Within r²SCAN shifted to the HSE06 gap, Ba4PuN5 [I4, no. 79] is found to have a refractive index at 589 nm (across c) of 3.37 and a refractive index at 589 nm (along c) of 3.05. NaRaPO4 [P3m1, no. 156] was studied in r²SCAN shifted to the HSE06 gap, where its refractive index at 589 nm (across c) equals 1.67 and its refractive index at 589 nm (along c) equals 1.69. AgTeS [P1] was studied in r²SCAN+rVV10 shifted to the HSE06 gap, where its refractive index at 589 nm (at 35° from c) equals 4.84, its refractive index at 589 nm (at 28° from b) equals 4.16 and its refractive index at 589 nm (at 30° from a) equals 4.06. LiCrAmF6 [P2_1/c, no. 14] was studied in r²SCAN+U shifted to the HSE06 gap, where its refractive index at 589 nm (at 43° from a) equals 0.90, its refractive index at 589 nm (along b) equals 1.35 and its refractive index at 589 nm (at 40° from c) equals 1.37. Within r²SCAN shifted to the HSE06 gap + SOC, Cs2Pb(SO4)2 [R-3m, no. 166] is found to have a refractive index at 589 nm (across c) of 1.76 and a refractive index at 589 nm (along c) of 1.75. Within r²SCAN+rVV10 shifted to the HSE06 gap, ZrSn2Br8 [C2/m, no. 12] is found to have a refractive index at 589 nm (along b) of 2.30, a refractive index at 589 nm (at 26° from c) of 2.43 and a refractive index at 589 nm (at 45° from a) of 2.58. CoAsTe [Pbca] was studied in r²SCAN shifted to the HSE06 gap, where its refractive index at 589 nm (along a) equals 5.55, its refractive index at 589 nm (along b) equals 5.19 and its refractive index at 589 nm (along c) equals 5.62. Within r²SCAN+rVV10 shifted to the HSE06 gap, HgSnCl4 [C2/c, no. 15] is found to have a refractive index at 589 nm (along b) of 2.01, a refractive index at 589 nm (nearly perpendicular to the ab plane) of 2.04 and a refractive index at 589 nm (at 7° from a) of 2.27. TlAg2CaCl8 [P2/m, no. 10] was studied in r²SCAN+rVV10 shifted to the HSE06 gap, where its refractive index at 589 nm (along b) equals 1.77, its refractive index at 589 nm (at 38° from c) equals 2.24 and its refractive index at 589 nm (at 42° from a) equals 2.79. Within r²SCAN+U shifted to the HSE06 gap, FeAu3O6 [C2/m, no. 12] is found to have a refractive index at 589 nm (at 44° from a) of 2.36, a refractive index at 589 nm (along b) of 2.94 and a refractive index at 589 nm (at 45° from c) of 2.94. NaTcCl4 [P-1, no. 2] was studied in r²SCAN+rVV10 shifted to the HSE06 gap, where its refractive index at 589 nm (nearly perpendicular to the ab plane) equals 2.13, its refractive index at 589 nm (at 27° from a) equals 2.21 and its refractive index at 589 nm (at 3° from b) equals 2.25. Ti2I3Br3 [P-62m, no. 189] was studied in r²SCAN+U+rVV10 shifted to the HSE06 gap, where its refractive index at 589 nm (across c) equals 2.32 and its refractive index at 589 nm (along c) equals 2.48. CaLuF5 [C2/c, no. 15] was studied in r²SCAN shifted to the HSE06 gap, where its refractive index at 589 nm (at 41° from a) equals 1.53, its refractive index at 589 nm (along b) equals 1.55 and its refractive index at 589 nm (at 45° from c) equals 1.55. Within r²SCAN shifted to the HSE06 gap, Bi2Te2O7 [C2/m, no. 12] is found to have a refractive index at 589 nm (at 17° from c) of 2.11, a refractive index at 589 nm (along b) of 2.21 and a refractive index at 589 nm (at 25° from a) of 2.39. BaSbTe2F [P4/nmm, no. 129] was studied in r²SCAN+rVV10 shifted to the HSE06 gap, where its refractive index at 589 nm (across c) equals 0.98 and its refractive index at 589 nm (along c) equals 3.34. KNa2AlP2 [Ibam, no. 72] was studied in r²SCAN+rVV10 shifted to the HSE06 gap, where its refractive index at 589 nm (along a) equals 2.64, its refractive index at 589 nm (along b) equals 2.89 and its refractive index at 589 nm (along c) equals 2.90.